[PBEsol+SOC] Co, slab cut parallel to the (0001) plane, approximately 10 Å thick, with Ir on the outermost Co sites: theoretical band gap = 0.0 eV
[r2SCAN] Bi2Si2O7 (space group C2/m), (001) surface, ending in half a plane of Bi over 3 O, from the bulk band edges: surface electron affinity = 1.2 eV
[HSE06] orthorhombic MgScTiS4 (space group Imma, #74): sizes of the largest moments within atomic spheres (Ti) = 0.82 μB
[r²SCAN+rVV10] hexagonal CsCeTeS (space group P-6m2, #187): electrons per atom (filled shells, Cs 5p) = 6.0, band centre from the valence band top (filled shells, Cs 5p) = -9.43 eV, electrons per atom (filled shells, Ce 5d) = 1.7, electrons per atom (filled shells, Ce 4f) = 1.2, band centre from the valence band top (filled shells, Ce 4f) = -0.19 eV, electrons per atom (filled shells, Te 5s) = 1.7
[r2SCAN] rhombohedral Ta2Nb3Mn (space group R-3m, #166): density = 11.18 g/cm³, mean distance to the nearest neighbour = 2.695 Å, lattice constant a = 5.442 Å, lattice constant c = 12.09 Å, mean distance from the Nb site to its 6 nearest neighbours = 2.665 Å
[r²SCAN+U and HSE06] trigonal BaMnTeO6 (space group P312, #149) (remark: signs depend on the cell's orientation): piezoelectric strain coefficient (d14) = -5.4 pC/N, piezoelectric strain coefficient (d22) = -3.4 pC/N
[r2SCAN] Sc2O2(SeO3) (space group P21/c), neutral O vacancy, site 4e at 0.45 0.65 0.1, O-rich: unrelaxed formation energy = 3.30 eV, change of net moment = 0.0 μB
[r2SCAN] SrIrSbO6 (space group P-31c): net magnetic moment = 0.0 μB/atom
[r2SCAN] monoclinic Pd6CuAg2 (space group C2/m, #12): electrons per atom (filled shells, Pd 4d) = 9.4, band centre from the Fermi level (filled shells, Pd 4d) = -2.31 eV, electrons per atom (filled shells, Cu 3d) = 9.8, band centre from the Fermi level (filled shells, Cu 3d) = -1.83 eV, electrons per atom (filled shells, Ag 4d) = 9.8, band centre from the Fermi level (filled shells, Ag 4d) = -4.24 eV
[r²SCAN+rVV10] HfO2-SiO2-ZrO2 glass (31 mol% SiO2 and 22 mol% ZrO2, balance HfO2) (remark: a learned potential made the glass; this method failed its lab check; its conductivities tend to be low): Allen-Feldman thermal conductivity (100 K) = 0.358 W/(m K), Allen-Feldman thermal conductivity (150 K) = 0.497 W/(m K), Allen-Feldman thermal conductivity (200 K) = 0.601 W/(m K), Allen-Feldman thermal conductivity (250 K) = 0.676 W/(m K), Allen-Feldman thermal conductivity (400 K) = 0.804 W/(m K), Allen-Feldman thermal conductivity (500 K) = 0.846 W/(m K)
[r2SCAN] tetragonal La9In2Al (space group P4/mmm, #123): resistivity times mean free path along worst axis = 16.4 ×10⁻¹⁶ Ω m², spin polarisation of current = -1 %
[Boltzmann equation in r²SCAN] monoclinic Y5TaMo2O16 (space group P2/c, #13), temperature: 300: mean lattice thermal conductivity in r2SCAN at 300 K = 2.21 W/(m K), lattice thermal conductivity in its worst direction at 300 K by the Boltzmann equation in r2SCAN = 1.72 W/(m K), ratio of the best direction's lattice thermal conductivity to the worst's at 300 K by the Boltzmann equation in r2SCAN = 1.70, mean width of the phonons, as a share of their frequency, in r2SCAN at 300 K = 2.9 %, share of the lattice thermal conductivity that is tunnelling between modes at 300 K by the Boltzmann equation in r2SCAN = 30.00 %
[r²SCAN+rVV10] Al2O3-La2O3-Ta2O5 glass (molar ratio 51:33:16) (remark: a learned potential made the glass): harmonic heat capacity (500 K) = 0.502 J/(g K), harmonic heat capacity (600 K) = 0.522 J/(g K)
[MACE-MPA-0 (machine-learned potential)] tetragonal MgIr2O6 (space group P-421m, #113): volume = 11 Å³/atom
[PBEsol+D3(BJ)] SrH2S2, ultrathin sheet, double layer, interlayer rotation 180°, H at the S top site: ionization energy = 5.2 eV
[r²SCAN+U] monoclinic NiScF5 (space group C2/c, #15), calculated at 300 K: frequency below which heat is carried in 100 nm grains (50%) = 93 cm-1, frequency below which heat is carried in 100 nm grains (90%) = 319 cm-1